Simulation summary

Compound; Symmetry; Method; Remark; Result
Cr2AlBi; #4; DFT-LDA; another spin order may be lower; magnetic moment 1.75 μB per formula unit
Mn3Sb2; P-4m2; r2SCAN+rVV10; -; net magnetic moment 5.0 μB/formula unit
Ni6Be5B; #65; r2SCAN meta-GGA; -; total spin moment per formula unit 1.25 μB
AuPO4; #15; HSE06 hybrid DFT; -; magnetic moment 0.00 μB per formula unit
Mg3TaN3F; #221; r2SCAN meta-GGA; -; total magnetic moment per formula unit 0.00 μB
EuRe4B4; #94; DFT (PBE); -; total magnetic moment 6.59 μB per formula unit
Ca21Bi8Br18; #225; r2SCAN meta-GGA; -; total spin moment 0.00 μB per formula unit
Bh CoPt; P-6m2; DFT (PBEsol); -; total spin moment 2.21 μB/formula unit
La2NiGa; #11; r2SCAN meta-GGA; -; total spin moment 0.00 μB per formula unit
BeSiAsP; I212121; r2SCAN meta-GGA; -; total spin moment 0.00 μB per formula unit
Cu4Ge3O8; #166; r2SCAN meta-GGA; -; net magnetic moment 0.00 μB/formula unit
CeTl; #123; r2SCAN meta-GGA; -; total moment μ_tot 0.00 μB per formula unit
Na2CaAl2SiO4(PO4)2; I41/acd; r2SCAN meta-GGA; -; total magnetization per formula unit 0.00 μ_B
SrFe8Sc4V2O24; #164; r2SCAN+U; -; total magnetic moment per formula unit 0.00 μB
Co2Ag3Cu; #10; DFT (PBE); another spin order may be lower; total spin moment per formula unit 3.36 μB
MgHf3N4; Pm-3m; r2SCAN meta-GGA; -; total magnetic moment 0.00 μB per formula unit
OsSi3P3H; Cmc21; r2SCAN meta-GGA; -; total magnetic moment per formula unit 0.00 μB
NdTeF; P4/nmm; r2SCAN+rVV10; 4f moments left out; magnetic moment per formula unit 0.00 μB
Co2MnO5(OH); Cm; r2SCAN meta-GGA; the magnetic order is undecided; total spin moment per formula unit 2.0 μB
AuOF; #14; r2SCAN+D4; -; total magnetization per formula unit 0.00 μ_B
SrW5Ge3; P-3m1; r2SCAN meta-GGA; -; net moment 0.00 μB/formula unit
γ-MnS; #186; DFT (PBEsol); not the ground state; total magnetic moment 4.89 μB per formula unit
CuFePb; #129; SCAN+rVV10; another spin order may be lower; net magnetic moment 2.67 μB/formula unit
CrP4; #15; rev-vdW-DF2; -; total spin moment per formula unit 0.00 μB